Calculated properties

Formula & Symmetry & Functional & Result \\
\hline
Y2ScMg & P4/mmm & r2SCAN & Drude plasma energy ħΩ_p 2.31 eV; square root of the mean-square Fermi velocity 2.60 ×10⁵ m/s; product of electrical resistivity ρ and carrier mean free path λ 25.7 ×10⁻¹⁶ Ω m²; ħω_p,min 2.06 eV; ħω_p (max) 2.43 eV; best-axis ρλ 23.4 ×10⁻¹⁶ Ω m² \\
LiCo6P4 & #187 & r2SCAN & Drude plasma energy ħΩ_p 1.89 eV; square root of the mean-square Fermi velocity 2.07 ×10⁵ m/s; product of electrical resistivity ρ and carrier mean free path λ 31.1 ×10⁻¹⁶ Ω m²; ħω_p,min 1.74 eV; ħω_p (max) 2.15 eV; best-axis ρλ 24.2 ×10⁻¹⁶ Ω m² \\
Ti6BAs2 & P-62m & r2SCAN & Drude plasma energy ħΩ_p 1.99 eV; square root of the mean-square Fermi velocity 2.49 ×10⁵ m/s; product of electrical resistivity ρ and carrier mean free path λ 33.1 ×10⁻¹⁶ Ω m²; ħω_p,min 1.24 eV; ħω_p (max) 2.96 eV; best-axis ρλ 15.5 ×10⁻¹⁶ Ω m² \\
SrLa4Pt4 & #87 & r2SCAN & Drude plasma energy ħΩ_p 3.08 eV; square root of the mean-square Fermi velocity 4.02 ×10⁵ m/s; product of electrical resistivity ρ and carrier mean free path λ 22.4 ×10⁻¹⁶ Ω m²; ħω_p,min 2.53 eV; ħω_p (max) 3.96 eV; best-axis ρλ 13.6 ×10⁻¹⁶ Ω m² \\
BaPd2InSi & #129 & r2SCAN & Drude plasma energy ħΩ_p 4.25 eV; square root of the mean-square Fermi velocity 4.80 ×10⁵ m/s; product of electrical resistivity ρ and carrier mean free path λ 14.3 ×10⁻¹⁶ Ω m²; ħω_p,min 3.38 eV; ħω_p (max) 4.63 eV; best-axis ρλ 11.8 ×10⁻¹⁶ Ω m² \\
Hf2TiPd3 & #65 & r2SCAN & Drude plasma energy ħΩ_p 4.40 eV; square root of the mean-square Fermi velocity 4.27 ×10⁵ m/s; product of electrical resistivity ρ and carrier mean free path λ 11.5 ×10⁻¹⁶ Ω m²; ħω_p,min 4.08 eV; ħω_p (max) 4.70 eV; best-axis ρλ 10.6 ×10⁻¹⁶ Ω m² \\
Sc8CSe3S3 & #166 & r2SCAN & Drude plasma energy ħΩ_p 2.53 eV; square root of the mean-square Fermi velocity 2.94 ×10⁵ m/s; product of electrical resistivity ρ and carrier mean free path λ 24.7 ×10⁻¹⁶ Ω m²; ħω_p,min 1.88 eV; ħω_p (max) 2.79 eV; best-axis ρλ 20.3 ×10⁻¹⁶ Ω m² \\
Zr4InBi2 & I-42d & r2SCAN & Drude plasma energy ħΩ_p 2.16 eV; square root of the mean-square Fermi velocity 2.27 ×10⁵ m/s; product of electrical resistivity ρ and carrier mean free path λ 26.3 ×10⁻¹⁶ Ω m²; ħω_p,min 2.16 eV; ħω_p (max) 2.17 eV; best-axis ρλ 25.7 ×10⁻¹⁶ Ω m² \\
LaRh3Sn2 & #183 & r2SCAN & Drude plasma energy ħΩ_p 4.46 eV; square root of the mean-square Fermi velocity 7.21 ×10⁵ m/s; product of electrical resistivity ρ and carrier mean free path λ 18.4 ×10⁻¹⁶ Ω m²; ħω_p,min 3.24 eV; ħω_p (max) 6.21 eV; best-axis ρλ 10.5 ×10⁻¹⁶ Ω m² \\
MnCoRuGa & #216 & r2SCAN & Drude plasma energy ħΩ_p 3.08 eV; square root of the mean-square Fermi velocity 3.37 ×10⁵ m/s; product of electrical resistivity ρ and carrier mean free path λ 19.0 ×10⁻¹⁶ Ω m² \\
Ba5GeBr5 & #12 & r2SCAN+rVV10 & Drude plasma energy ħΩ_p 1.97 eV; square root of the mean-square Fermi velocity 4.40 ×10⁵ m/s; product of electrical resistivity ρ and carrier mean free path λ 57.1 ×10⁻¹⁶ Ω m²; ħω_p,min 1.65 eV; ħω_p (max) 2.27 eV; best-axis ρλ 44.9 ×10⁻¹⁶ Ω m² \\
ScZrN2 & #166 & r2SCAN & Drude plasma energy ħΩ_p 6.42 eV; square root of the mean-square Fermi velocity 8.77 ×10⁵ m/s; product of electrical resistivity ρ and carrier mean free path λ 10.8 ×10⁻¹⁶ Ω m²; ħω_p,min 6.30 eV; ħω_p (max) 6.48 eV; best-axis ρλ 10.7 ×10⁻¹⁶ Ω m² \\